Calculated properties

r2SCAN + spin-orbit coupling gives p-type carriers in hexagonal LaSiO₃F (P6̄2c) a Seebeck coefficient (1e+18 cm⁻³ doping, 300 K) of 694 μV K⁻¹, a Seebeck coefficient (1e+19 cm⁻³ doping, 300 K) of 496 μV K⁻¹, a Seebeck coefficient (1e+20 cm⁻³ doping, 300 K) of 300 μV K⁻¹ and a Seebeck coefficient (1e+21 cm⁻³ doping, 300 K) of 122 μV K⁻¹. HSE06 + spin-orbit coupling gives p-type carriers in orthorhombic Ba₅P₂O₂ (Ima2) a Seebeck coefficient (1e+18 cm⁻³ doping, 300 K) of 640 μV K⁻¹, a Seebeck coefficient (1e+19 cm⁻³ doping, 300 K) of 441 μV K⁻¹, a Seebeck coefficient (1e+20 cm⁻³ doping, 300 K) of 244 μV K⁻¹ and a Seebeck coefficient (1e+21 cm⁻³ doping, 300 K) of 61 μV K⁻¹. HSE06 + spin-orbit coupling predicts that holes in Zn4Te3Se (P-43m) has a Seebeck coefficient (1e+18 cm⁻³ doping, 300 K) of 460 μV K⁻¹, a Seebeck coefficient (1e+19 cm⁻³ doping, 300 K) of 266 μV K⁻¹, a Seebeck coefficient (1e+20 cm⁻³ doping, 300 K) of 103 μV K⁻¹ and a Seebeck coefficient (1e+21 cm⁻³ doping, 300 K) of 30 μV K⁻¹. r2SCAN + spin-orbit coupling predicts that holes in PrBi2O4I (P4/mmm) has a Seebeck coefficient (1e+18 cm⁻³ doping, 300 K) of 621 μV K⁻¹, a Seebeck coefficient (1e+19 cm⁻³ doping, 300 K) of 423 μV K⁻¹, a Seebeck coefficient (1e+20 cm⁻³ doping, 300 K) of 226 μV K⁻¹ and a Seebeck coefficient (1e+21 cm⁻³ doping, 300 K) of 60 μV K⁻¹.